crystal, space group, case, functional, result
CuAlS0.214Se1.786, I-42d, random alloy, DFT (r2SCAN), mean first-shell distance R for Cu–S pairs 2.30 Å; mean first-shell distance R for Cu–Se pairs 2.42 Å; mean first-shell distance R for Al–S pairs 2.29 Å; mean first-shell distance R for Al–Se pairs 2.40 Å
K2Ge3Br8, #12, -, r2SCAN+rVV10, electron density-of-states effective mass 0.67 m₀; effective density of states for electrons at T = 300 K 1.4e+19 per cm³; energy separation between the two lowest conduction bands 0.74 eV; hole mass 3.6 m₀; hole DOS mass m_dh 6.1 m₀; hole effective density of states (Nv) at 300 K 3.7e+20 per cm³